## β-gallium oxide [C2/m]
PET-OMAD-S (machine-learned potential) results
mean phonon thermal conductivity κ_ph at a temperature of 300 K: 14.94 W m⁻¹ K⁻¹
Tr(κ_L)/3 at 300 K with zero isotopic mass variance: 15.08 W m⁻¹ K⁻¹
experimental value: thermal conductivity = 0.2 W/(cm K) (β)

## Ga4HgP4Se [R3m]
r²SCAN results
remark: doubtful
mean phonon thermal conductivity κ_ph at a temperature of 300 K: 4.480 W m⁻¹ K⁻¹
lattice thermal conductivity in the c direction at 300 K: 1.232 W m⁻¹ K⁻¹
Tr(κ_L)/3 at 300 K with zero isotopic mass variance: 4.606 W m⁻¹ K⁻¹

## LiMgInO3 (lithium magnesium indium oxide) [Imm2]
r²SCAN results
mean phonon thermal conductivity κ_ph at a temperature of 300 K: 7.848 W m⁻¹ K⁻¹
Tr(κ_L)/3 at 300 K with zero isotopic mass variance: 7.868 W m⁻¹ K⁻¹

## YLuNi2Sb2 (yttrium lutetium nickel antimonide) [P-4m2]
PET-OMat-S (machine-learned potential) results
mean phonon thermal conductivity κ_ph at a temperature of 300 K: 5.757 W m⁻¹ K⁻¹
κ_ph(300 K) perpendicular to the c axis: 5.842 W m⁻¹ K⁻¹
lattice thermal conductivity in the c direction at 300 K: 5.589 W m⁻¹ K⁻¹
Tr(κ_L)/3 at 300 K with zero isotopic mass variance: 5.848 W m⁻¹ K⁻¹